DFT results

With G0W0 from r²SCAN, we obtain for HgIn4Te2Se (P2/m, no. 10) a narrowing of the bands at the Fermi level by G0W0 from r2SCAN of -1 %, an occupied bandwidth by G0W0 from r2SCAN of 8.32 eV and a quasiparticle weight Z at the Fermi level by G0W0 from r2SCAN of 0.74.

Calculations on the LiZn(100)/Ba2In2O5(100) interface with r²SCAN+rVV10 yield a shortest distance across of 1.83 Å.

Calculations on Y2ScO3N (R3m, no. 160) with r2SCAN yield a density of 4.58 g/cm³, an energy above competing phases of 153 meV/atom and a cohesive energy of 6.89 eV/atom.

With r2SCAN, we obtain for zinc-blende BeS (F-43m) a band gap's slope at 300 K (by vibrations at a fixed lattice) of -0.32 meV/K, a band gap's zero point shift (by vibrations at a fixed lattice) of -208 meV and a band gap's shift at 300 K (by vibrations at a fixed lattice) of -255 meV.

Calculations on MnPtNi2 (P4/mmm, no. 123) with SevenNet-0 (machine-learned potential) yield a lowest optical phonon at the zone centre (negative if imaginary) of 73.06 cm⁻¹.

With HSEsol, we obtain for Zn2GeS4 (I-42m) a static permittivity of 7.9.

With r2SCAN, we obtain for Sr4YbF10 (I4/mmm, no. 139) an interband onset of 9.82 eV, a sunlight absorbed by an opaque piece of 96 %, a daylight through a 10 nm film of 97 %, a width of hyperbolic range of 0.00 eV and a mean interband ε2 from 800 to 2500 nm of 0.15.

With r²SCAN+rVV10, we obtain for Rb2GdScS4 (P-3m1, no. 164) an energy above hull of 18 meV/atom, a cohesive energy of 4.87 eV/atom and a density of 4.04 g/cm³.

With r²SCAN+rVV10, we obtain for C16H10Br2F4N2 (P-1, no. 2) an electron mass (at 16° from [1−1−1]) of 4.5 m_e, an electron mass (at 30° from [111]) of 10 m_e and an electron mass (at 2° from [1−11]) of 26 m_e.

With r²SCAN+rVV10 with HSE06 band edges, we obtain for Co on Cu's site in CuAsO4 (C2/m) (remark: further charges may be stable) a transition level above valence band (+1/0) of 0.89 eV and a transition level below conduction band (+1/0) of 1.26 eV.

With optPBE-vdW, we obtain for Pd8Ni3Pt (P1, no. 1) a net moment of 0.44 μB/atom.

Calculations on CsMnFe2Br8 (Cm) with r²SCAN+U+rVV10 yield a net moment of 0.33 μB/atom.

Calculations on OsSbS (P2_1/c, no. 14) (T/K = 300) with r2SCAN yield a median free path (heat carriers) of 130 nm, a median speed (heat carriers) of 2.9 km/s and a median lifetime (heat carriers) of 42 ps.

With r2SCAN, we obtain for Ti8FeAg3 (P4/mmm, no. 123) a plasma frequency of 2.98 eV, a rms Fermi velocity of 3.32 ×10⁵ m/s, a resistivity times mean free path of 19.6 ×10⁻¹⁶ Ω m², a lowest plasma frequency of 1.92 eV, a highest plasma frequency of 3.39 eV and a resistivity times mean free path along best axis of 15.6 ×10⁻¹⁶ Ω m².

Calculations on LuAuSi (P63/mmc) with r²SCAN+D3(BJ) (remark: doubtful: it includes the strain energy of another functional's geometry) yield an energy of formation of -0.82 eV/atom.

Calculations on a H interstitial defect in ordered Mg0.4Cd0.6Se (I-4m2, no. 119) (at the chemical potential limit most favorable to the defect) with r²SCAN+rVV10 with HSE06 band edges yield a formation energy with Fermi level at valence band top (charge +1) of 0.47 eV and a formation energy with Fermi level at valence band top (charge -1) of 3.79 eV.